Simulation summary

According to r²SCAN+rVV10, BaAuScTe3 (C2/m) has an electric field gradient V_zz at Ba of 4.37 ×10²¹ V/m², a quadrupole asymmetry parameter for barium of 0.55, an absolute value of eQV_zz/h at the barium nucleus of 24.9 MHz, a max. NQR freq. (Ba) of 13.1 MHz, an electric field gradient V_zz at Sc of 1.75 ×10²¹ V/m² and a quadrupole asymmetry parameter for scandium of 0.24. At the r²SCAN+rVV10 level, Tl2MnSnTe4 (I-42m) shows an electric field gradient V_zz at Tl of 2.67 ×10²¹ V/m², a quadrupole asymmetry parameter for thallium of 0.68, an electric field gradient V_zz at Mn of -0.68 ×10²¹ V/m², a quadrupole asymmetry parameter for manganese of 0.00, an absolute value of eQV_zz/h at the manganese nucleus of 5.39 MHz and a max. NQR freq. (Mn) of 1.62 MHz. At the r²SCAN+rVV10 level, BiGa (Cmcm) shows an electric field gradient V_zz at Ga of -3.17 ×10²¹ V/m², a quadrupole asymmetry parameter for gallium of 0.02, an absolute value of eQV_zz/h at the gallium nucleus of 13.1 MHz, a max. NQR freq. (Ga) of 6.56 MHz, an electric field gradient V_zz at Bi of -2.26 ×10²¹ V/m² and a quadrupole asymmetry parameter for bismuth of 0.63. According to DFT-r2SCAN, Mn5GeB2 (I4/mcm) has an electric field gradient V_zz at Ge of 3.79 ×10²¹ V/m², a quadrupole asymmetry parameter for germanium of 0.00, an absolute value of eQV_zz/h at the germanium nucleus of 18.0 MHz, a max. NQR freq. (Ge) of 2.99 MHz, an electric field gradient V_zz at B of 0.36 ×10²¹ V/m² and a quadrupole asymmetry parameter for boron of 0.30.